DFT results

According to PBE+D4, AlGa2InP4 (P-4m2, no. 115) has a volume of 22 Å³/atom.
At the r2SCAN+rVV10 level, SnS4 (P1, no. 1) shows a density of 3.23 g/cm³, an energy above competing phases of 27 meV/atom and a cohesive energy of 3.44 eV/atom.
According to GGA-PBEsol, B2 MgAu (Pm-3m) (-0.8% uniaxial strain along [001]) has a lowest optical phonon at the zone centre (negative if imaginary) of 203.4 cm⁻¹, a resistivity from phonons at 300 K (in the basal plane) of 5.721 μΩ cm, a resistivity from phonons at 300 K (along c) of 5.736 μΩ cm, an electron-phonon coupling constant λ of 0.372 and an electrons' mean free path at 300 K of 16.41 nm.
At the r²SCAN level, ScInSi2O7 (C2) shows a hole mass (harmonic mean over directions) of 2.297 m_e.
At the r2SCAN+rVV10 level, Pb2(CN2)S (C2/m) shows a calculated band gap of 1.8 eV.
According to r²SCAN, Ga5La3SrSi (Amm2, no. 38) has a net moment of 0.0 μB/atom.
At the HSE06 with spin-orbit coupling level, Sn2HgBiF4 (P-1, no. 2) shows a band gap by HSE06 with spin-orbit coupling of 0.21 eV and a topological band gap by HSE06 of 0.21 eV.
At the BLYP level, zinc blende SiGe ((001) plane strained biaxially by +1%) shows a hole mass (harmonic mean over directions) of 0.072 m_e, an energy relative to the unstrained cell of 1.750 meV/atom and a mean in-plane stress, positive in tension of 1.272 GPa.
At the GGA-PBE level, zinc blende BeTe shows a mean electronic relative permittivity of 7.541, a long-wavelength refractive index (mean over directions) of 2.746 and a birefringence (extraordinary less ordinary index) of 0.000. In experiments on it, the electronic permittivity is 7 (zinc blende, 298 K, infrared reflection) and the refractive index is 2.65 (at 589 nm).
At the r2SCAN+rVV10 level, AlSb shows a mean mass of the heavier carrier of 0.38 mₑ.
At the r²SCAN level, GaAuNa (P-62m, no. 189) shows a volume of 20 Å³/atom.
At the LDA level, CdTe ((001) plane strained biaxially by +1%) shows a calculated smallest direct gap of 0.574 eV. In experiments on unstrained CdTe (cubic, F-43m), the band gap is 1.44 eV (direct).
At the GGA-PBE level, substitutional Sb in S (P3221, no. 154) (substituted fraction x = 1/27) shows a net spin moment of the cell of 1 μB and a largest spin moment on one atom of 0.311 μB.
At the r²SCAN level, Cd2Na (I4/mmm, no. 139) shows a density of 5.92 g/cm³ and a states at Fermi level of 0.35 per eV per atom.
According to r²SCAN, TcRuSi2 (Fm-3m) has a volume of 13 Å³/atom.
According to PET-OMAD-S (machine-learned potential), InB3N4 (P-43m, no. 215) has a lowest optical phonon at the zone centre (negative if imaginary) of 279.7 cm⁻¹, a mean lattice thermal conductivity at 300 K of 16.43 W/(m K) and a mean lattice thermal conductivity at 300 K with a single isotope of each element of 16.61 W/(m K).
At the HSE06 level, MgNH (P4/nmm, no. 129) shows a calculated least direct gap of 3.27 eV.
According to r²SCAN, Na2AgBiO4 (P21/m) has a net moment of 0.0 μB/atom.
According to vdW-DF-C09, α-AuTi has a density of states within about 0.2 eV of the Fermi level of 0.513 states/eV per atom and a mean Fermi velocity of 4.349 10⁵ m/s.
At the time-dependent r2SCAN level, Pt2Tc (I4/mmm, no. 139) shows a main peak of electron energy loss by TDDFT of 32.7 eV.
At the r²SCAN level, Na5CN2 (P-3m1, no. 164) shows an energy of formation of -0.2 eV/atom.
At the GGA-PBEsol level, LuH2 (Fm-3m) (on the lattice of LaH2) shows a mean distance to the nearest neighbour of 2.423 Å and a mean distance from the Lu site to its 8 nearest neighbours of 2.423 Å.
According to HSE06@PBE, ZrO2 (P42/nmc, no. 137) (+1% uniaxial deformation along [110]) has a calculated smallest direct gap of 6.111 eV. Experiment gives ZrO2 (tetragonal, P42/nmc) a smallest direct gap of 5.87 eV (film, nanostructure, 5 nm layers in Al2O3 nanolaminate, Al2O3 absorption subtracted, optical transmission and reflection).
At the r²SCAN level, MgSn4Te5 (P3m1) shows a net moment of 0.0 μB/atom.
According to r²SCAN, SrCm2HfO6 (P21, no. 4) has a density of 9.68 g/cm³, an energy above competing phases of 56 meV/atom and a cohesive energy of 6.80 eV/atom.
According to LDA, Be2Zr (P6/mmm, no. 191) (compare: mixture) has a volume in LDA of 12.99 Å³ per atom and a formation energy in LDA of -0.131 eV per atom.
According to vdW-DF2, Heusler GaPd2Sc has a calculated band gap of 0.0 eV.
According to phonons alone in PBEsol, at 300 K, Al5CoY (P4/mmm, no. 123) has a mean free path of electrons at 300 K of 17.7 nm.
At the r2SCAN+U level, Ca3Co5O10 (Cm) shows a density of 5.00 g/cm³ and an energy above competing phases of 126 meV/atom.
According to r2SCAN+rVV10, RbI2Br (P213, no. 198) has a bulk modulus of 11 GPa.
At the PET-OMAD-S (machine-learned potential) level, InBPSb (R3m, no. 160) shows a lowest optical phonon at the zone centre (negative if imaginary) of 75.45 cm⁻¹.
At the r²SCAN level, Rb2Mn3O8Se2 (C2, no. 5) shows a density of 4.13 g/cm³ and a cohesive energy of 4.10 eV/atom.